sodium monophosphide in P212121 / r2SCAN meta-GGA (remark: signs depend on the cell's orientation) / electronic term of the EO tensor element r41: 1.89 pm/V / electronic term of the EO tensor element r63: 1.25 pm/V / electronic term of the EO tensor element r52: 1.26 pm/V
BiMnPa2O8 in I-4 / r2SCAN meta-GGA / CBM effective mass: 8.60 m_e
RhAsTe in P213 / PET-OMAD-S (machine-learned potential) / Hill-averaged shear modulus GH: 65.88 GPa / Hill-averaged Young's modulus: 167.6 GPa / elastic constant C11: 235.2 GPa / elastic constant C12: 66.32 GPa / elastic constant C44: 55.77 GPa / Poisson's ratio νH in the Hill approximation: 0.272
Ca2MnVO6 in P21/m / r²SCAN+U (remark: Some of its fitted couplings may be false, so none of these values can be relied on) / Néel temperature: 48 K / mean-field estimate of the ordering temperature: 70 K / Curie–Weiss temperature: -56 K / spin-wave bandwidth: 9.9 meV / max. magnon speed: 4.9 km s⁻¹ / min. magnon speed: 1.8 km s⁻¹
VBr4F6 in P21/c / r²SCAN+rVV10 / formation energy: -1.75 eV/atom
CrZn3P4 in P21/c / r²SCAN+rVV10 / formation energy: -0.20 eV/atom
Ca2AuGe in P21/m / r2SCAN meta-GGA / L* (CIELAB colour): 78 / a* (CIELAB colour): -1 / yellowness (b*): 7 / metric chroma C*ab: 7
NbPt4Zn3 in P4/mmm / r2SCAN meta-GGA (remark: metallic, and in good metals electrons carry most of the heat) / bulk/shear modulus ratio: 2.49 / longitudinal sound velocity: 4.58 km s⁻¹ / speed of sound (transverse waves): 2.34 km s⁻¹ / average sound velocity: 2.62 km s⁻¹ / characteristic Debye temperature Θ: 319 K / minimum phonon thermal conductivity: 0.86 W m-1 K-1
KTmS2 in R-3m, mobile holes (h⁺) / HSE06 hybrid DFT / absolute Seebeck coefficient S(T = 900 K) at doping level N = 1e+18 cm⁻³: 708 uV/K / absolute Seebeck coefficient S(T = 900 K) at doping level N = 1e+19 cm⁻³: 510 uV/K / absolute Seebeck coefficient S(T = 900 K) at doping level N = 1e+20 cm⁻³: 314 uV/K / absolute Seebeck coefficient S(T = 900 K) at doping level N = 1e+21 cm⁻³: 139 uV/K
Mg5CdS6 in C2/m, mobile holes (h⁺) / r²SCAN with spin–orbit coupling / largest ratio of power factor to scattering time at room temperature: 25 ×10¹⁰ W/(m K² s) / largest ratio of power factor to scattering time at 600 K: 50 ×10¹⁰ W/(m K² s) / largest ratio of power factor to scattering time at 900 K: 69 ×10¹⁰ W/(m K² s)
Tl2CdGeTe4 in I-42m / r²SCAN and r²SCAN+rVV10 / clamped-ion dielectric permittivity ε(∞): 11.9 / ε_ionic: 14.3 / refr. index: 3.45 / birefringence magnitude: 0.089 / below-gap reflectance: 0.303 / αel: 47.4 Å³ per formula unit
BiInSeS2 in P21/m, mobile holes (h⁺) / r²SCAN with spin–orbit coupling (remark: The undoped crystal's own electrons and holes change the coefficient by 10 μV/K or more up to 10¹⁸ per cm³ at 900 K, and the second set's often at heavier doping and lower temperature too. Those values hang on the gap, and on giving electrons and holes the same relaxation time. r2SCAN usually makes a gap too narrow. HSE06 gives these bands a gap of 1.35 eV) / largest ratio of power factor to scattering time at room temperature: 26 ×10¹⁰ W/(m K² s) / largest ratio of power factor to scattering time at 600 K: 44 ×10¹⁰ W/(m K² s) / largest ratio of power factor to scattering time at 900 K: 57 ×10¹⁰ W/(m K² s)
Ag2ScAlTe4 in I-4, T/K = 300 / r²SCAN+rVV10 / lattice contribution to the thermal conductivity along a within one grain of size 100 nm: 0.51 W m-1 K-1 / b-axis κph within one 100 nm crystallite: 0.51 W m-1 K-1 / intragranular κ_lat along the c axis (grain size 100 nm): 0.47 W m-1 K-1
VO2 in Pbcn / DFT (PBEsol) (remark: doubtful: two programs disagree under PBEsol) / max. atomic spin moment ms: 1.065 Bohr magnetons
C8H10K4O13 in C2, mobile holes (h⁺) / r²SCAN with spin–orbit coupling (remark: The holes are so heavy that they may hop rather than move in bands, which the calculation assumes) / absolute Seebeck coefficient S(T = 900 K) at doping level N = 1e+18 cm⁻³: 791 uV/K / absolute Seebeck coefficient S(T = 900 K) at doping level N = 1e+19 cm⁻³: 593 uV/K / absolute Seebeck coefficient S(T = 900 K) at doping level N = 1e+20 cm⁻³: 394 uV/K / absolute Seebeck coefficient S(T = 900 K) at doping level N = 1e+21 cm⁻³: 195 uV/K
ZrTi3 in P6/mmm / r2SCAN meta-GGA / net magnetic moment μ: 0.00 Bohr magnetons per atom